[r2SCAN] rock salt CdO, biaxially strained by -1% in the (110) plane (remark: doubtful: the gap is so narrow that the bands may be crossed or inverted): calculated direct gap Eg,dir = 1.440 eV; vs measured: unstrained CdO (Fm-3m): smallest direct gap = 2.3 eV (approximate)
[r2SCAN] SrCu2Ga3 (Cmcm): 3d-projected electron count per Cu site in the occupied bands = 9.7, barycentre of the filled part of the Cu 3d band referenced to the Fermi energy = -3.64 eV, 4s-projected electron count per Ga site in the occupied bands = 1.2, barycentre of the filled part of the Ga 4s band referenced to the Fermi energy = -6.95 eV, 4p-projected electron count per Ga site in the occupied bands = 2.6, barycentre of the filled part of the Ga 4p band referenced to the Fermi energy = -3.32 eV
[r2SCAN] Zn7S4TeSe2 (Cm): lowest zone-center optical phonon frequency (negative if imaginary) = 42.47 1/cm
[r2SCAN] BaCuGaGe2 (I-4m2): electronic density of states at the Fermi level N(EF) = 0.18 per eV per atom